trigonal InSiAsO6 (P312) was studied in G₀W₀@r2SCAN, where its calculated band gap by G0W0 equals 5.49 eV.
trigonal UInLiBr6 (P-31c) was studied in r2SCAN+U, where its magnetic moment equals 0.22 μB per atom.
Within DFT (r2SCAN), Ca5YS6 (C2/m) is found to have a states at the Fermi level per eV per atom of its element (Ca 3d) of 0.27, a states at the Fermi level per eV per atom of its element (Y 4d) of 0.73 and a states at the Fermi level per eV per atom of its element (S 3p) of 0.024.
tetragonal Sn3Au4MgBa2 (P-4m2) was studied in DFT (r2SCAN), where its field gradient Vzz (Ba) equals -2.18 ×10²¹ V/m², its field gradient's asymmetry (Ba) equals 0.94, its quadrupole coupling size (Ba) equals 12.5 MHz, its highest NQR line (Ba) equals 7.09 MHz, its field gradient Vzz (Mg) equals 1.31 ×10²¹ V/m² and its field gradient's asymmetry (Mg) equals 0.00.
amorphous arsenic-tellurium (47 at.% As and 53 at.% Te) was studied in r2SCAN+rVV10, where its density equals 5.345 g/cm³, its mean coordination equals 2.523, its mean bond length equals 2.640 Å and its formation energy equals 0.116 eV/atom.
Within r2SCAN+U, trigonal PuScCdO6 (P-31c) is found to have a site moments (Pu) of 1.24 μB and a site moments (O) of -0.08 μB.
tetragonal AlGaV (I4/mmm) was studied in DFT (r2SCAN), where its permittivity at 633 nm (ε1) equals 7.9 and its permittivity at 633 nm (ε2) equals 20.
Within PET-OMAD-S (machine-learned potential), Sr2AgPd3Al4 (P-4m2) is found to have a shear modulus (Hill average) of 19.53 GPa, a Young's modulus (Hill average) of 54.09 GPa, an elastic constant C11 of 109.3 GPa, an elastic constant C12 of 47.16 GPa, an elastic constant C13 of 74.40 GPa and an elastic constant C33 of 101.1 GPa.
Within r2SCAN+U, triclinic Np2RbCl8 (P-1) is found to have a site moments (Np) of 3.33 μB.
Within r2SCAN+rVV10 with HSE06 band edges, Sn on Sb's site in stibnite Sb2S3 (Pnma) (site 4c at 0.35 0.25 0.97) (remark: further charges may be stable) is found to have an emission width at 300 K (electron capture at charge 0) of 0.37 eV.
Within SevenNet-0 (machine-learned potential), tetragonal ScZr2Mg2 (I4/mmm) (remark: doubtful: it relaxed to a cell whose proportions differ from the given one's by over 8%) is found to have a formation energy of 0.06 eV per atom.
rhombohedral AlMg16La2 (R3m) was studied in DFT (r2SCAN) (remark: metallic, and in good metals electrons carry most of the heat), where its bulk over shear modulus equals 1.19, its longitudinal sound speed equals 5.91 km/s, its transverse sound speed equals 3.72 km/s, its mean sound speed equals 4.10 km/s, its Debye temperature equals 421 K and its minimum lattice thermal conductivity equals 0.89 W/(m K).